DFT results

CaLaAgSe3 (space group P2_1/m, #11) by HSE06 => calculated E_g (direct) 1.57 eV, calculated E_gap with SO coupling 1.56 eV
amorphous Ge46Se54 by r2SCAN with HSE06's shift (remark: a learned potential made the glass) => refractive index at 1550 nm 3.219
U2Ir3Si5 (space group Ibam, #72) by r2SCAN => shortest Ir–Si bond length 2.34 Å, shortest U–Si bond length 2.98 Å
La5Cu2Zn (space group I4/mcm, #140) by r2SCAN => magnitude of e²qQ/h at the Zn site 8.13 MHz, max. NQR freq. (Zn) 2.44 MHz
In6AsO12 (space group R-3, #148) by r2SCAN => plasma frequency 0.51 eV, root mean square (RMS) electron velocity on the Fermi surface 0.51 ×10⁵ m/s, ρ_0 × λ 108 ×10⁻¹⁶ Ω m², ω_p,min 0.49 eV, maximum plasma energy ħω_p 0.52 eV, product of resistivity and electron mean free path along the most favourable axis 105 ×10⁻¹⁶ Ω m²
LaAlTeSe (space group Pm), -2.25% uniaxial strain along [010] by PET-MAD-S 1.6+D3(BJ) (machine-learned potential) => atomic volume 27.2 A^3/atom
TiTaTe4 (space group C2/m, #12) by r2SCAN+rVV10 => intensity reflection coefficient at 450 nm 33 %, intensity reflection coefficient at 550 nm 30 %, intensity reflection coefficient at 633 nm 36 %, intensity reflection coefficient at 650 nm 38 %
Li2AlNbO4 (space group P63/mmc) by r2SCAN => atomic volume 8.8 A^3/atom
CaMn2SbO4 (space group C2/c, #15) by HSE06 => calculated E_gap 0.00 eV
TlSn2SbO8 (space group Cmmm, #65) by HSE06 => calculated E_g (direct) 2.06 eV, calculated E_gap with SO coupling 1.71 eV, calculated smallest direct gap including spin–orbit coupling (SOC) 2.08 eV
film of fcc Cu(100) on orthorhombic GeAsSe(001) by r2SCAN+rVV10 (remark: this method failed a lab check: work of separation) => work of separation per unit area 1.02 J m-2
Hf5AgBi3 (10-10) surface (space group P6_3/mcm, #193) by r2SCAN => specific surface energy 0.99 J m-2
Zn2SiS4 (space group I-42m), electrons by r2SCAN with spin–orbit coupling => thermoelectric power (TEP) at 900 K with doping of 1e+18 per cubic centimetre -552 uV/K, thermoelectric power (TEP) at 900 K with doping of 1e+19 per cubic centimetre -358 uV/K, thermoelectric power (TEP) at 900 K with doping of 1e+20 per cubic centimetre -200 uV/K, thermoelectric power (TEP) at 900 K with doping of 1e+21 per cubic centimetre -119 uV/K
Ba2YAg5S6 (31-1) surface (space group C2/m, #12), S termination above Ag, from the bulk band edges by HSE06 => valence band maximum below the vacuum level 5.20 eV
NbNiAu (space group C2/m, #12) by r2SCAN => calculated E_gap 0.00 eV
MnZn3Te4 (space group P-42m, #111), ε_biax = -1.6% in the (110) plane by PET-OMat-S+D3(BJ) (machine-learned potential) => highest Γ-point phonon frequency of the simulation cell 217.8 1/cm, strain energy 3.406 meV per atom, direction-averaged in-plane stress σ_ip (positive for tension) -1.225 GPa
Cs2PdHgBr6 (space group I4/mmm, #139), uniaxial [100] strain of -1% by PBEsol => strain energy 0.166 meV per atom, longitudinal stress in uniaxial tension (+) or compression (−) -0.162 GPa
LiInSn2 (space group P4/mmm, #123) by r2SCAN => G 10 GPa, modulus of elasticity 29 GPa
V2Se3 (space group P-1, #2) by r2SCAN => G 42.4 GPa, modulus of elasticity 105 GPa, lateral contraction ratio ν 0.24, density 5.52 g/cm^3, bulk modulus of elasticity 66.7 GPa, universal elastic anisotropy index 0.09
La6Sn2Te3Se (space group C2/m, #12) by r2SCAN+rVV10 => worst-axis resistivity scaling figure of merit ρ_0 × λ 33.1 ×10⁻¹⁶ Ω m²
Y2Ru3Pd (space group R-3m, #166) by r2SCAN => elastic tensor component C11 257 GPa, elastic tensor component C12 169 GPa, elastic tensor component C13 102 GPa, elastic tensor component C33 243 GPa, elastic tensor component C44 62.8 GPa, elastic tensor component C14 14.2 GPa
Ti2Pd3 (space group Cmcm, #63) by vdW-DF3-opt1 => density of states N(E) averaged over approximately E_F ± 0.2 eV 0.826 states/eV per atom
KTl2InBr6 (space group R-3, #148) by r2SCAN+rVV10 => mean energy of the filled indium 5s states measured from the valence band edge -5.80 eV, n(In 5p) per atom summed over filled states 1.5, n(Br 4p) per atom summed over filled states 5.4, mean energy of the filled bromine 4p states measured from the valence band edge -1.36 eV
La3IrAu2 (space group C2/m) by r2SCAN => g(E_F) 0.54 per eV per atom